{"formula": "tetragonal RbMg₂AsSe", "sg": "I4̄m2", "xc": "BLYP", "cell volume [Å³]": 342.9, "number of atoms in the cell": 10}
{"formula": "monoclinic RbSiH₂", "sg": "C2", "xc": "optB88-vdW", "volume of the unit cell [Å³]": 373.3, "number of formula units Z": 4}
{"formula": "trigonal Pb₈Tb₁₈RuI₁₈", "sg": "P3̄m1", "xc": "r²SCAN+rVV10", "unit cell volume (45 atoms) [Å³]": 1571, "volume per atom [Å³]": 34.92}
{"formula": "monoclinic Ba₃In₂As₃P", "sg": "C2", "xc": "DFT-PBEsol", "cell volume [Å³]": 1110, "number of formula units Z": 4, "volume per atom [Å³]": 30.83}
{"formula": "orthorhombic HoCu₄Al", "sg": "Cmmm", "xc": "DFT-r2SCAN", "unit-cell volume [Å³]": 178.6, "number of atoms in the cell": 12}
{"formula": "orthorhombic CuC₂N₃", "sg": "Cmcm", "xc": "r²SCAN+D3(BJ)", "cell volume V (Z = 4) [Å³]": 308.1}
{"formula": "Ti3VNi2Al6", "sg": "P2/m", "xc": "PET-OMat-S (machine-learned potential)", "cell volume (12 atoms) [Å³]": 174.1}
{"formula": "tetragonal KAcMo₂O₈", "sg": "I4̄", "xc": "DFT-r2SCAN", "cell volume [Å³]": 372.5, "number of formula units Z": 2, "volume per atom [Å³]": 15.52}
{"formula": "triclinic PdIn₇V₇O₂₈(SO₄)", "sg": "P1", "xc": "r²SCANh", "unit cell volume [Å³]": 640.3, "number of atoms in the cell": 48, "volume per atom [Å³]": 13.34}
{"formula": "TiTaV2O8", "sg": "P2/m", "xc": "DFT-PBE", "unit-cell volume (Z = 1) [Å³]": 130.1}
{"formula": "rhombohedral Ga₅AlN₆", "sg": "R3", "xc": "DFT-PBE", "unit-cell volume (hexagonal axes) [Å³]": 416.5, "number of formula units Z": 3, "volume per atom [Å³]": 11.57}
{"formula": "hexagonal Hf₅Si₃", "sg": "P6₃/mcm", "xc": "DFT-r2SCAN", "cell volume (16 atoms) [Å³]": 293.4}
{"formula": "tetragonal SrIrFeB₂", "sg": "I4̄m2", "xc": "DFT-PBEsol", "volume of the conventional unit cell [Å³]": 150.3, "number of atoms in the cell": 10}
{"formula": "monoclinic Cs₂Zn₃Sn₂S₈", "sg": "C2", "xc": "DFT-r2SCAN", "cell volume [Å³]": 757.2, "number of atoms in the cell": 30, "volume per atom [Å³]": 25.24}
{"formula": "tetragonal Sb₂O₅", "sg": "I4̄", "xc": "DFT-r2SCAN", "conventional cell volume [Å³]": 499.2, "number of formula units Z": 4, "volume per atom [Å³]": 17.83}
{"formula": "monoclinic Sr₄AgAs", "sg": "P2/m", "xc": "rVV10", "volume of the unit cell (6 atoms) [Å³]": 252.1}
{"formula": "trigonal TlInTe", "sg": "P3̄m1", "xc": "DFT-PBEsol", "cell volume [Å³]": 190.4, "number of atoms in the cell": 6}
{"formula": "tetragonal Pd₂CdCu₃", "sg": "P4/mmm", "xc": "BEEF-vdW", "unit-cell volume [Å³]": 89.98, "number of atoms in the cell": 6, "volume per atom [Å³]": 15.00}
{"formula": "auricupride (Cu₃Au)", "xc": "DFT-r2SCAN", "unit cell volume [Å³]": 52.18, "number of atoms in the cell": 4}
{"formula": "hexagonal InNb₃O₆", "sg": "P6₃22", "xc": "DFT-r2SCAN", "conventional cell volume (20 atoms) [Å³]": 248.0, "volume per atom [Å³]": 12.40}
{"formula": "calcite-type AlBO₃", "xc": "DFT-HSE06", "volume of the unit cell (hexagonal axes, Z = 6) [Å³]": 236.7}
{"formula": "monoclinic KCrV₂O₇", "sg": "P2/c", "xc": "r²SCAN+U", "cell volume V [Å³]": 264.0, "number of atoms in the cell": 22}
{"formula": "tetragonal Nb₈W", "sg": "I4/mmm", "xc": "PET-OMAD-S (machine-learned potential)", "volume of the conventional unit cell (Z = 2) [Å³]": 311.8}
{"formula": "GeNb2O7", "sg": "P1", "xc": "r²SCAN+rVV10", "conventional cell volume [Å³]": 219.6, "number of atoms in the cell": 20}